Calculated properties

Q: What does r2SCAN+D3(BJ)-ATM give for LaHfNbO$_6$ (P-31c)?
A: The unit cell volume is 256.0 Å³, the number of formula units Z is 2 and the volume per atom is 14.22 Å³.

Task: estimate the SCAN+rVV10 result for OsAsP (P2/m).
Answer: volume of the unit cell 93.50 Å³, number of formula units Z 2 and volume per atom 15.58 Å³

Task: estimate the r2SCAN result for FeMoO5 (Cm, No. 8).
Answer: unit cell volume (Z = 2) 263.5 Å³ and volume per atom 18.82 Å³

Q: What does rev-vdW-DF2 give for ZrRe$_3$S$_5$Te$_3$ (P3m1)?
A: The cell volume V (12 atoms) is 250.4 Å³.

Q: What does r2SCAN+U give for CaFeO$_3$ (Imma)?
A: The unit cell volume (Z = 4) is 214.4 Å³ and the volume per atom is 10.72 Å³.

Task: estimate the PBEsol result for rutile-type SiO$_2$.
Answer: cell volume V 47.19 Å³ and number of formula units Z 2

Q: What does PBEsol give for Ca$_3$Bi$_3$As$_2$PSe$_2$S (P1)?
A: The cell volume V (Z = 1) is 306.7 Å³.

Task: estimate the PET-OMat-S+D3(BJ) (machine-learned potential) result for BiSbTe$_3$ (R3m).
Answer: unit-cell volume (hexagonal axes) 493.5 Å³ and number of atoms in the cell 15

Task: estimate the PBEsol result for YAlN$_2$ (P-4m2).
Answer: unit-cell volume 55.46 Å³ and number of formula units Z 1

Task: estimate the SevenNet-0 (machine-learned potential) result for InGaN$_2$ (P3m1).
Answer: conventional cell volume (4 atoms) 55.46 Å³ and volume per atom 13.87 Å³

Q: What does PBE give for HfSnO$_4$ (R-3m)?
A: The unit cell volume (hexagonal axes) is 200.7 Å³ and the number of atoms in the cell is 18.

Task: estimate the HSE06 result for ZnVO3 (Cmcm).
Answer: conventional cell volume (20 atoms) 279.0 Å³

Q: What does r2SCAN give for KBiSI2 (P21/m)?
A: The conventional cell volume (Z = 2) is 375.1 Å³.

Task: estimate the GFN1-xTB (tight binding) result for Pb4SeSTe2 (P4/mmm, #123).
Answer: unit cell volume (8 atoms) 221.9 Å³ and volume per atom 27.74 Å³

Q: What does PBE give for MoO$_2$Cl$_2$ (Pnma)?
A: The conventional cell volume is 488.6 Å³ and the number of formula units Z is 4.

Q: What does r2SCAN give for Hf4N3S (P63/mmc)?
A: The unit cell volume (Z = 2) is 206.2 Å³ and the volume per atom is 12.89 Å³.

Task: estimate the r2SCAN result for Mg$_2$Zn$_3$Ga$_2$ (C2/m).
Answer: unit cell volume (Z = 2) 244.2 Å³ and volume per atom 17.44 Å³

Q: What does r2SCAN give for K$_3$AlO$_3$ (C2/m)?
A: The unit cell volume (28 atoms) is 479.6 Å³.

Q: What does r2SCAN give for MnCo$_4$Ni$_4$ (I4/mmm)?
A: The volume of the unit cell is 197.3 Å³ and the number of atoms in the cell is 18.

Q: What does SCAN give for CoNiGeSi (Pmm2)?
A: The conventional cell volume (Z = 1) is 46.87 Å³.

Q: What does BEEF-vdW give for CaMg2Cu2 (I4/mmm)?
A: The volume of the unit cell (Z = 2) is 215.0 Å³ and the volume per atom is 21.50 Å³.

Task: estimate the HSE06 result for CsMgBr3 (P63/mmc, #194).
Answer: cell volume 341.9 Å³, number of atoms in the cell 10 and volume per atom 34.19 Å³

Q: What does r2SCAN give for NaSrVO$_4$ (Cmcm)?
A: The unit cell volume is 428.4 Å³, the number of formula units Z is 4 and the volume per atom is 15.30 Å³.

Task: estimate the r2SCAN result for Fe$_6$Sn (C2/m).
Answer: cell volume V 181.2 Å³ and number of atoms in the cell 14

Task: estimate the r2SCAN+rVV10 result for K$_4$In$_2$S$_5$ (P-1).
Answer: volume of the unit cell 630.7 Å³ and number of atoms in the cell 22

Q: What does r2SCAN give for NbV$_3$Cr$_4$Al$_4$ (P-3m1)?
A: The unit cell volume (12 atoms) is 175.6 Å³ and the volume per atom is 14.63 Å³.

Q: What does r2SCAN give for LiCu$_2$SbS$_4$ (I-42m)?
A: The unit cell volume (Z = 2) is 321.4 Å³ and the volume per atom is 20.09 Å³.

Q: What does PBEsol give for CoF$_3$ (Pm-3m)?
A: The volume of the unit cell is 52.62 Å³, the number of atoms in the cell is 4 and the volume per atom is 13.16 Å³.

Q: What does r2SCAN+rVV10 give for chalcopyrite CdSiP$_2$?
A: The unit cell volume (Z = 4) is 336.2 Å³.

Task: estimate the rVV10 result for Cr$_2$MoS$_2$Se$_4$ (P3m1).
Answer: cell volume 177.5 Å³, number of atoms in the cell 9 and volume per atom 19.72 Å³

Task: estimate the PBEsol result for Ta$_6$AuSb (P-4m2).
Answer: unit cell volume (Z = 2) 283.2 Å³

Task: estimate the r2SCAN result for CaGaC (P4/nmm).
Answer: unit-cell volume (6 atoms) 105.3 Å³ and volume per atom 17.55 Å³